Simulation summary

Q: What does Boltzmann equation in r2SCAN, with Pt's mass set to 72.6 give for Ca2Pt3O8 (R-3m) (temperature: 300, mass of: Pt, mass: 72.6)?
A: The average lattice thermal conductivity at 300 K (BTE, r2SCAN) with the atomic mass of one element changed is 29.05 W/m-K, the phonon thermal conductivity κ_ph in the highest-κ direction at 300 K, from the Boltzmann equation with r2SCAN and a modified mass for one element is 34.16 W/m-K, the lattice thermal conductivity along the least conductive direction at 300 K (BTE, r2SCAN, one element's atomic mass modified) is 18.84 W/m-K, the ratio of maximum to minimum directional lattice thermal conductivity at 300 K from the Boltzmann transport equation with r2SCAN and an altered atomic mass for one element is 1.81, the κ_lat (avg., isotopically pure, 300 K, r2SCAN-BTE, mass of one element modified) is 29.35 W/m-K and the average frequency-normalised phonon broadening at 300 K from Boltzmann transport in r2SCAN with a modified mass for one element is 0.63 %.